At the HSE06+BSE level, hexagonal BN ((0001)-plane biaxial strain: +2.4%) shows a binding energy of the first direct exciton of 0.777 eV, a lowest optically allowed excitonic transition energy of 5.047 eV and a n_BSE(589 nm) of 2.202. In experiments on unstrained BN (hexagonal, P63/mmc), the exciton binding energy is 150 meV, or 0.15 eV (approximate) and the refractive index is 1.8. According to HSE06+BSE, C₂H₅NO₂ (space group P1, triclinic) (under an applied pressure of 4 GPa) has a binding energy of the first direct exciton of 3.089 eV, a lowest optically allowed excitonic transition energy of 5.973 eV and a n_BSE(589 nm) of 1.768. At the HSE06+BSE level, CsAgF2 (space group R-3m) shows a binding energy of the first direct exciton of 3.040 eV and a lowest optically allowed excitonic transition energy of 3.442 eV. According to HSE06+BSE, Na5HF4 (space group C2/m) has a binding energy of the first direct exciton of 2.025 eV, a lowest optically allowed excitonic transition energy of 4.818 eV and a n_BSE(589 nm) of 1.538.